Simulation summary

crystal & symmetry & system & method & remark & result \\
\hline
LaTiNbO6 & C2 & holes & HSE06+SOC & - & highest power factor normalised by the relaxation time at room temperature 9.0 ×10¹⁰ W/(m K² s); highest power factor normalised by the relaxation time at 600 K 16 ×10¹⁰ W/(m K² s); highest power factor normalised by the relaxation time at 900 K 18 ×10¹⁰ W/(m K² s) \\
BaZr(PO4)2 & P-3m1 & holes & HSE06+SOC & The holes are so heavy that they may hop rather than move in bands, which the calculation assumes & highest power factor normalised by the relaxation time at room temperature 18 ×10¹⁰ W/(m K² s); highest power factor normalised by the relaxation time at 600 K 22 ×10¹⁰ W/(m K² s); highest power factor normalised by the relaxation time at 900 K 25 ×10¹⁰ W/(m K² s) \\
ScWN3 & R3c & holes & HSE06+SOC & - & highest power factor normalised by the relaxation time at room temperature 54 ×10¹⁰ W/(m K² s); highest power factor normalised by the relaxation time at 600 K 77 ×10¹⁰ W/(m K² s); highest power factor normalised by the relaxation time at 900 K 78 ×10¹⁰ W/(m K² s) \\
Tl2GeS3 & P-1 & electrons & r2SCAN+SOC & - & highest power factor normalised by the relaxation time at room temperature 16 ×10¹⁰ W/(m K² s); highest power factor normalised by the relaxation time at 600 K 33 ×10¹⁰ W/(m K² s); highest power factor normalised by the relaxation time at 900 K 40 ×10¹⁰ W/(m K² s) \\
Sr2AlSiP & P21/m & holes & r2SCAN+SOC & The undoped crystal's own electrons and holes change the coefficient by 10 μV/K or more up to 10¹⁸ per cm³ at 600 K and up to 10¹⁹ at 900 K, and the second set's often at heavier doping and lower temperature too. Those values hang on the gap, and on giving electrons and holes the same relaxation time. r2SCAN usually makes a gap too narrow. HSE06 gives these bands a gap of 0.73 eV & highest power factor normalised by the relaxation time at room temperature 5.9 ×10¹⁰ W/(m K² s); highest power factor normalised by the relaxation time at 600 K 16 ×10¹⁰ W/(m K² s); highest power factor normalised by the relaxation time at 900 K 23 ×10¹⁰ W/(m K² s) \\
Tl3V5O14 & P31m & electrons & HSE06+SOC & - & highest power factor normalised by the relaxation time at room temperature 18 ×10¹⁰ W/(m K² s); highest power factor normalised by the relaxation time at 600 K 29 ×10¹⁰ W/(m K² s); highest power factor normalised by the relaxation time at 900 K 29 ×10¹⁰ W/(m K² s) \\
ZrSnF6 & Fm-3m & holes & r2SCAN+SOC & - & highest power factor normalised by the relaxation time at room temperature 14 ×10¹⁰ W/(m K² s); highest power factor normalised by the relaxation time at 600 K 35 ×10¹⁰ W/(m K² s); highest power factor normalised by the relaxation time at 900 K 48 ×10¹⁰ W/(m K² s) \\
Be4Te3Se & P-4m2 & holes & HSE06+SOC & - & (PF/τ)_max (300 K, abs(S) ≥ 100 μV/K) 4.9 ×10¹⁰ W/(m K² s) \\
Ag2HgSnTe2Se2 & C2 & holes & r2SCAN+SOC & The undoped crystal's own electrons and holes change the coefficient by 10 μV/K or more up to 10¹⁹ per cm³ at 300 K, up to 10¹⁹ at 600 K and up to 10²⁰ at 900 K, and the second set's often at heavier doping and lower temperature too. Those values, of which some even have their sign reversed, hang on the gap, and on giving electrons and holes the same relaxation time. r2SCAN usually makes a gap too narrow. HSE06 gives these bands a gap of 0.32 eV & (PF/τ)_max (300 K, abs(S) ≥ 100 μV/K) 6.1 ×10¹⁰ W/(m K² s); (PF/τ)_max (600 K, abs(S) ≥ 100 μV/K) 28 ×10¹⁰ W/(m K² s) \\
LiBaZr2F11 & I4/m & holes & r2SCAN+SOC & The holes are so heavy that they may hop rather than move in bands, which the calculation assumes & highest power factor normalised by the relaxation time at room temperature 5.2 ×10¹⁰ W/(m K² s); highest power factor normalised by the relaxation time at 600 K 4.5 ×10¹⁰ W/(m K² s); highest power factor normalised by the relaxation time at 900 K 4.2 ×10¹⁰ W/(m K² s) \\
K2CuCl3 & Pnma & n-type conduction & r2SCAN+SOC & - & highest power factor normalised by the relaxation time at room temperature 2.7 ×10¹⁰ W/(m K² s); highest power factor normalised by the relaxation time at 600 K 8.4 ×10¹⁰ W/(m K² s); highest power factor normalised by the relaxation time at 900 K 14 ×10¹⁰ W/(m K² s) \\
KCaF3 & Pnma & electrons & r2SCAN+SOC & - & highest power factor normalised by the relaxation time at room temperature 3.2 ×10¹⁰ W/(m K² s); highest power factor normalised by the relaxation time at 600 K 8.8 ×10¹⁰ W/(m K² s); highest power factor normalised by the relaxation time at 900 K 16 ×10¹⁰ W/(m K² s) \\
IrGa3 & P42/mnm & holes & HSE06+SOC & - & highest power factor normalised by the relaxation time at room temperature 19 ×10¹⁰ W/(m K² s); highest power factor normalised by the relaxation time at 600 K 40 ×10¹⁰ W/(m K² s); highest power factor normalised by the relaxation time at 900 K 44 ×10¹⁰ W/(m K² s) \\
TaN & I41md & n-type conduction & HSE06+SOC & - & highest power factor normalised by the relaxation time at room temperature 19 ×10¹⁰ W/(m K² s); highest power factor normalised by the relaxation time at 600 K 69 ×10¹⁰ W/(m K² s); highest power factor normalised by the relaxation time at 900 K 130 ×10¹⁰ W/(m K² s) \\
CsTeF5 & Pnma & n-type conduction & r2SCAN+SOC & - & highest power factor normalised by the relaxation time at room temperature 4.2 ×10¹⁰ W/(m K² s); highest power factor normalised by the relaxation time at 600 K 11 ×10¹⁰ W/(m K² s); highest power factor normalised by the relaxation time at 900 K 16 ×10¹⁰ W/(m K² s) \\
Bi2OS2 & Cmc21 & electrons & HSE06+SOC & - & highest power factor normalised by the relaxation time at room temperature 3.8 ×10¹⁰ W/(m K² s); highest power factor normalised by the relaxation time at 600 K 14 ×10¹⁰ W/(m K² s); highest power factor normalised by the relaxation time at 900 K 25 ×10¹⁰ W/(m K² s) \\
LaTa3O9 & Pnma & holes & HSE06+SOC & - & highest power factor normalised by the relaxation time at room temperature 6.9 ×10¹⁰ W/(m K² s); highest power factor normalised by the relaxation time at 600 K 16 ×10¹⁰ W/(m K² s); highest power factor normalised by the relaxation time at 900 K 21 ×10¹⁰ W/(m K² s) \\
ErSeI & Pmmn & holes & r2SCAN+SOC & - & (PF/τ)_max (300 K, abs(S) ≥ 100 μV/K) 9.5 ×10¹⁰ W/(m K² s) \\
Cu2ZnSiSe4 & I-42m & holes & HSE06+SOC & - & (PF/τ)_max (300 K, abs(S) ≥ 100 μV/K) 8.3 ×10¹⁰ W/(m K² s) \\
GeSb2Te4 & R3m & holes & HSE06+SOC & - & highest power factor normalised by the relaxation time at room temperature 5.2 ×10¹⁰ W/(m K² s); highest power factor normalised by the relaxation time at 600 K 13 ×10¹⁰ W/(m K² s); highest power factor normalised by the relaxation time at 900 K 23 ×10¹⁰ W/(m K² s) \\
CdSc2S4 & Fd-3m & holes & r2SCAN+SOC & - & highest power factor normalised by the relaxation time at room temperature 13 ×10¹⁰ W/(m K² s); highest power factor normalised by the relaxation time at 600 K 36 ×10¹⁰ W/(m K² s); highest power factor normalised by the relaxation time at 900 K 58 ×10¹⁰ W/(m K² s) \\
Mg2Al2Te2S3 & P-3m1 & n-type conduction & r2SCAN+SOC & - & highest power factor normalised by the relaxation time at room temperature 13 ×10¹⁰ W/(m K² s); highest power factor normalised by the relaxation time at 600 K 33 ×10¹⁰ W/(m K² s); highest power factor normalised by the relaxation time at 900 K 60 ×10¹⁰ W/(m K² s) \\
α-V2O5 & - & n-type conduction & r2SCAN+SOC & - & highest power factor normalised by the relaxation time at room temperature 7.7 ×10¹⁰ W/(m K² s); highest power factor normalised by the relaxation time at 600 K 17 ×10¹⁰ W/(m K² s); highest power factor normalised by the relaxation time at 900 K 21 ×10¹⁰ W/(m K² s) \\
Rb3Au7 & Cmmm & holes & HSE06+SOC & - & highest power factor normalised by the relaxation time at 900 K 0.060 ×10¹⁰ W/(m K² s) \\
CuGa3P2Se2 & P-4m2 & n-type conduction & r2SCAN+SOC & The undoped crystal's own electrons and holes change the coefficient by 10 μV/K or more up to 10¹⁸ per cm³ at 900 K, and the second set's often at heavier doping and lower temperature too. Those values hang on the gap, and on giving electrons and holes the same relaxation time. r2SCAN usually makes a gap too narrow. HSE06 gives these bands a gap of 1.53 eV & highest power factor normalised by the relaxation time at room temperature 14 ×10¹⁰ W/(m K² s); highest power factor normalised by the relaxation time at 600 K 42 ×10¹⁰ W/(m K² s); highest power factor normalised by the relaxation time at 900 K 78 ×10¹⁰ W/(m K² s) \\
beta-Na2ThF6 & - & n-type conduction & r2SCAN+SOC & The electrons are so heavy that they may hop rather than move in bands, which the calculation assumes & highest power factor normalised by the relaxation time at room temperature 6.1 ×10¹⁰ W/(m K² s); highest power factor normalised by the relaxation time at 600 K 4.7 ×10¹⁰ W/(m K² s); highest power factor normalised by the relaxation time at 900 K 4.3 ×10¹⁰ W/(m K² s) \\
PbZrF6 & Cmme & holes & HSE06+SOC & - & (PF/τ)_max (300 K, abs(S) ≥ 100 μV/K) 14 ×10¹⁰ W/(m K² s) \\
MgZn3Te4 & I-42m & holes & r2SCAN+SOC & - & highest power factor normalised by the relaxation time at room temperature 6.2 ×10¹⁰ W/(m K² s); highest power factor normalised by the relaxation time at 600 K 18 ×10¹⁰ W/(m K² s); highest power factor normalised by the relaxation time at 900 K 34 ×10¹⁰ W/(m K² s) \\
Na2Al(OH)4Cl & P4/nmm & electrons & HSE06+SOC & - & highest power factor normalised by the relaxation time at room temperature 2.8 ×10¹⁰ W/(m K² s); highest power factor normalised by the relaxation time at 600 K 7.9 ×10¹⁰ W/(m K² s); highest power factor normalised by the relaxation time at 900 K 14 ×10¹⁰ W/(m K² s) \\
BaCuTeF & P4/nmm & holes & HSE06+SOC & - & highest power factor normalised by the relaxation time at room temperature 5.5 ×10¹⁰ W/(m K² s); highest power factor normalised by the relaxation time at 600 K 13 ×10¹⁰ W/(m K² s); highest power factor normalised by the relaxation time at 900 K 23 ×10¹⁰ W/(m K² s) \\
Cs2KSmCl6 & Fm-3m & n-type conduction & HSE06 hybrid DFT & - & highest power factor normalised by the relaxation time at room temperature 22 ×10¹⁰ W/(m K² s); highest power factor normalised by the relaxation time at 600 K 42 ×10¹⁰ W/(m K² s); highest power factor normalised by the relaxation time at 900 K 48 ×10¹⁰ W/(m K² s) \\
PbUO4 & Pbcm & holes & r2SCAN+SOC & - & highest power factor normalised by the relaxation time at room temperature 4.1 ×10¹⁰ W/(m K² s); highest power factor normalised by the relaxation time at 600 K 10 ×10¹⁰ W/(m K² s); highest power factor normalised by the relaxation time at 900 K 16 ×10¹⁰ W/(m K² s) \\